BaCoSe2 (space group C2/c) | r2SCAN+rVV10 | volume of the unit cell (16 atoms): 428.3 Å³ | volume per atom: 26.77 Å³
HfZrCu2Ga2 (space group P-3m1) | PET-OMAD-S (machine-learned potential) | volume of the unit cell: 95.54 Å³ | number of atoms in the cell: 6
MgHg (space group R-3m) | SevenNet-l3i5 (machine-learned potential) (remark: doubtful: it relaxed to a cell whose proportions differ from the given one's by over 8%) | volume of the unit cell (hexagonal axes): 138.6 Å³ | number of formula units Z: 3
SrCd2Ge2 (space group I4/mmm) | r2SCAN | volume of the unit cell: 239.7 Å³ | number of atoms in the cell: 10
Ga2TeS5 (space group P1) | PBEsol (remark: doubtful: two programs disagree under PBEsol) | volume of the unit cell: 203.7 Å³ | number of formula units Z: 1 | volume per atom: 25.46 Å³
Mg4Cu2In5 (space group P2/m) | r2SCAN | volume of the unit cell (11 atoms): 226.8 Å³
TiCo7 (space group P-6m2) | r2SCAN (remark: doubtful) | volume of the unit cell: 89.04 Å³ | number of formula units Z: 1
Sb5Se5S2 (space group C2/m) | PET-OMat-S (machine-learned potential) | volume of the unit cell: 676.3 Å³ | number of atoms in the cell: 24
Y3Lu5O4 (space group C2) | PBEsol | volume of the unit cell: 440.7 Å³ | number of formula units Z: 2 | volume per atom: 18.36 Å³
nickel carbide (Ni3C) (space group Pnma) | r2SCAN | volume of the unit cell: 145.7 Å³ | number of atoms in the cell: 16 | volume per atom: 9.104 Å³
strontium peroxide (SrO2) (space group Cmce) | rev-vdW-DF2 | volume of the unit cell (12 atoms): 175.0 Å³ | volume per atom: 14.58 Å³
HfTi2Sn (space group Cmcm) | r2SCAN | volume of the unit cell (Z = 4): 316.0 Å³